DFT results

In3AlAs4 [P-43m], (110) surface; r²SCAN+rVV10; surface energy per unit area 0.8 J m⁻²
K2PdS8O26 [P-1]; r²SCAN; bulk modulus K 15 GPa
SrCuAgSnSSe3 [No. 1]; r²SCAN+D3(BJ); computed energy gap 0.6 eV
Mn3Pb [No. 194]; LDA (remark: doubtful: it includes the strain energy of another functional's geometry); formation energy from the elements 0.5 eV/atom
Ca2PbUS6 [No. 146]; r²SCAN+rVV10; lead electric field gradient (V_zz) 4.29 ×10²¹ V/m²; (V_xx − V_yy)/V_zz at the Pb site 0.00
SrAg2SnSe2S2 [No. 5], 119Sn Mössbauer spectrum; r²SCAN+rVV10; δ(Sn) relative to CaSnO3 or SnO2 1.48 mm/s; quadrupole splitting (QS) at the Sn site -0.14 mm/s; tin electric field gradient (V_zz) 1.52 ×10²¹ V/m²; (V_xx − V_yy)/V_zz at the Sn site 0.77
MgCdSn2O6 [No. 146]; PBEsol; formation energy from the elements -1.8 eV/atom
Rb3AuPb4 [No. 59]; r²SCAN; B/G 2.03; longitudinal sound velocity 1.93 km s⁻¹; transverse sound velocity 1.05 km s⁻¹; average sound velocity 1.17 km s⁻¹; Debye temperature T_D 101 K; κ_L,min 0.19 W m-1 K-1
niobium diantimonide [No. 12], electrons; HSE06 + spin-orbit coupling; thermoelectric power (TEP) at 600 K with doping of 1e+18 per cubic centimetre -33 μV K⁻¹; thermoelectric power (TEP) at 600 K with doping of 1e+19 per cubic centimetre -35 μV K⁻¹; thermoelectric power (TEP) at 600 K with doping of 1e+20 per cubic centimetre -57 μV K⁻¹; thermoelectric power (TEP) at 600 K with doping of 1e+21 per cubic centimetre -48 μV K⁻¹
PbFCl-type barium hydride chloride, at 300 K; r²SCAN; frequency at which the normalised accumulated lattice thermal conductivity for 100 nm crystallites reaches 50% 66 cm-1; frequency at which the normalised accumulated lattice thermal conductivity for 100 nm crystallites reaches 90% 108 cm-1
BaSrGe2Se4 [No. 10]; r²SCAN; V/N 28 Å³/atom
Ba2RhIrGa6 [No. 12]; r²SCAN; computed energy gap 0.0 eV
CuAlGeTe4 [No. 82], holes; HSE06 + spin-orbit coupling; thermoelectric power (TEP) at room temperature with doping of 1e+18 per cubic centimetre 359 μV K⁻¹; thermoelectric power (TEP) at room temperature with doping of 1e+19 per cubic centimetre 193 μV K⁻¹; thermoelectric power (TEP) at room temperature with doping of 1e+20 per cubic centimetre 99 μV K⁻¹; thermoelectric power (TEP) at room temperature with doping of 1e+21 per cubic centimetre 39 μV K⁻¹
lead titanate [No. 148]; r²SCAN shifted to the HSE06 gap + spin-orbit coupling; optical absorption edge at 1 μm⁻¹ (direct transitions only) 3.65 eV; computed optical absorption onset relative to E_g 0.57 eV; optical absorption edge at 10 μm⁻¹ (direct transitions only) 4.26 eV; linear absorption coefficient (direct transitions, 589 nm) 0.00 per μm; ideal solar cell efficiency for a 0.5 μm thick absorber with direct absorption only 0.6 %
La5ScZn4 [No. 123]; r²SCAN; formation energy from the elements -0.2 eV/atom
K2NaAgF4 [No. 10]; r²SCAN shifted to the HSE06 gap; n(0) 1.48; ion-clamped dielectric constant 2.19; refractive index at 589 nm 1.49; long-wavelength birefringence 0.005; birefringence Δn at 589 nm 0.004; Abbe value 68